Formula, Space group, Method, Remark, Result
Mn3HgSe2Te2, P3m1, hybrid DFT (HSE06), not the ground state, total magnetic moment 15.00 μB/formula unit
intermetallic EuAgBi, P63mc, LDA (VWN), -, magnetic moment 6.98 μB/formula unit
intermetallic Cr2Co3Ni3, Pmmm, DFT (r2SCAN), -, magnetic moment 1.30 μB/formula unit
intermetallic ThAuIn, F-43m, r²SCANh, -, M_tot 0.00 μB per formula unit
perovskite calcium manganite, Pnma, r²SCAN+U+rVV10, -, total spin moment 0.00 μB/formula unit
scandium hafnium carbide (ScHfC2), R-3m, DFT (PBEsol), -, total magnetic moment 0.00 μB/formula unit
Cs2TiOF4, Pna21, r²SCAN+rVV10, -, total magnetic moment 0.00 μB per formula unit
In4As2Se3, P3m1, r²SCAN+rVV10, -, magnetic moment per formula unit 0.00 μB
intermetallic RuRhCo2, Cmmm, RPBE, another spin order may be lower, total spin moment per formula unit 2.10 μB
magnesium cadmium iron sulfide (Mg5Cd2Fe2S10), P-3m1, r²SCAN+rVV10, -, magnetic moment 0.00 μB/formula unit
TiRu6P4, P-6m2, DFT (r2SCAN), -, M_tot 0.00 μB per formula unit
beryllium aluminum oxide (Be5Al6O14), P1, DFT (r2SCAN), -, total magnetic moment 0.00 μB/formula unit
elpasolite Rb2KFeF6, -, r²SCAN+U, the magnetic order is undecided, magnetic moment 5.0 μB/formula unit
Co2Ga2SiO8, C2/m, DFT (r2SCAN), -, magnetic moment 0.00 μB/formula unit
calcium cobalt phosphide (CaCo4P3), P4/mmm, DFT (r2SCAN), -, total spin moment per formula unit 0.00 μB
sodium calcium aluminum arsenide (NaCaAlAs2), Cmc21, r²SCAN+rVV10, -, magnetic moment per formula unit 0.00 μB